[PBE+D3(BJ)] vanadium platinum selenide VPt₃Se₈ in P-3m1, trigonal (remark: another spin order may be lower): net magnetic moment = 1.67 μB/formula unit
[DFT-r2SCAN] Ho-Pt compound HoPt₇ in Fm-3m, cubic (remark: 4f moments left out): total magnetic moment = 0.00 μB per formula unit
[DFT-r2SCAN] titanium niobium boride TiNb₂B₆ in R-3m, rhombohedral: net magnetic moment = 0.00 μB per formula unit
[DFT-r2SCAN] Fe-Pd-Au compound FePdAu in C2/m, monoclinic: net moment m per formula unit = 3.58 Bohr magnetons
[r2SCAN+rVV10] barium beryllium oxide Ba₃BeO₄ in R-3c, rhombohedral: total magnetic moment = 0.00 μB/formula unit
[r2SCAN+U] Fe3CrO6 in P1: net magnetisation = 2.0 μB per formula unit
[DFT-r2SCAN] zinc gallium nitride Zn₃GaN₃ in P2₁2₁2₁, orthorhombic: magnetic moment = 0.00 μB per formula unit
[r2SCANh] lanthanum protactinium telluride LaPaTe₄ in R-3m, rhombohedral: net moment = 0.00 μB/formula unit
[r2SCAN+rVV10] Ba₆CoIn₂Ta₃O₁₈ in R-3m, rhombohedral: magnetic moment = 0.00 μB/formula unit
[DFT (LDA)] CoNiSi2 in Pmm2: total magnetic moment per formula unit = 0.00 μB
[r2SCAN+U] YFePoO₆ in P-31c, trigonal: magnetic moment = 0.00 μB/formula unit
[DFT-r2SCAN] bismuth tantalum sulfide BiTa₃S₆ in P-62m, hexagonal: total magnetic moment = 0.00 μB/formula unit
[r2SCAN+D4] Bi₂SeS₂ in R3m, rhombohedral: net moment per formula unit = 0.00 μB
[DFT-PBEsol] W-Rh compound WRh in Pmma, orthorhombic: total spin moment = 0.00 μB per formula unit
[r2SCAN+rVV10] Mn₂(PO₄)F in C2/c, monoclinic: net moment m per formula unit = 0.00 Bohr magnetons
[DFT-PBE] niobium vanadium cobalt boride NbV₂Co₄B₇ in Cmcm, orthorhombic (remark: another spin order may be lower): magnetic moment per formula unit = 0.87 μB